DFT results

rubidium dysprosium double sulfate (RbDy(SO₄)₂) (Pnna); r2SCAN meta-GGA; isochoric specific heat at 298 K 0.451 J/(g K)
CaPdTe (P6₃/mmc), valence-band holes; r²SCAN+SOC (remark: The undoped crystal's own electrons and holes change the coefficient by 10 μV/K or more up to 10¹⁸ per cm³ at 300 K, up to 10¹⁹ at 600 K and up to 10²⁰ at 900 K, and the second set's often at heavier doping and lower temperature too. Those values hang on the gap, and on giving electrons and holes the same relaxation time. r2SCAN usually makes a gap too narrow. HSE06 gives these bands a gap of 0.14 eV); Seebeck coefficient at 600 K (doping 1e+18 per cm³) 42 μV/K; Seebeck coefficient at 600 K (doping 1e+19 per cm³) 125 μV/K; Seebeck coefficient at 600 K (doping 1e+20 per cm³) 98 μV/K
spinel Y₂MgS₄, Ca_Y center; r²SCAN with HSE06 band edges (remark: further charges may be stable); unpaired electrons (charge 0) 1; unpaired electrons (charge -1) 0.00
Zr₃Al₂ (P4₂/mnm); r2SCAN meta-GGA; plasma energy (a) 2.2 eV; plasma energy (c) 3.6 eV
Sc₂SeS₂ (Immm); r²SCAN shifted to the HSE06 gap; computed onset above band gap 0.48 eV; onset of direct absorption at 10 per μm 2.97 eV; direct absorption at 589 nm 0.00 per μm; efficiency of an ideal solar cell 0.5 μm thick by direct absorption 8.2 %
ZnV2O6 (P-1), at 300 K; r2SCAN meta-GGA; frequency below which heat is carried (50%) 63 cm-1; frequency below which heat is carried (90%) 262 cm-1
TlYSe2 (R-3m); r²SCAN+rVV10 (remark: without LO-TO splitting); highest zone-center phonon 201 cm⁻¹
AgCu₂ThCl₈ (P1̄); r²SCAN+rVV10; hole mass (at 12° from [1−11]) 9.8 m_e; hole mass (at 20° from [111]) 23 m_e; hole mass (at 4° from [10−1]) 50 m_e
VMoO5 (P4/n); r²SCAN+U+rVV10; energy above hull 21 meV/atom; density 4.25 g/cm³
(010) Sr₂Ag₂Ga surface (C2/c), 12.1 Å thick; PET-OMAD-S (machine-learned potential); surface energy 0.6 J/m²
hexagonal P4O10 (R3c); r²SCANh; formation energy -2.1 eV per atom; vs lab value: formation enthalpy = -713.2 kcal/mol (hexagonal (H form), 298 K)
Ag₂CdSnTe₄ (I4̄2m); r²SCAN+SOC; formation energy -0.3 eV per atom